Calculations on zinc blende CdTe with DFT (r2SCAN) yield a unit cell volume of 282.0 Å³ and a number of formula units Z of 4.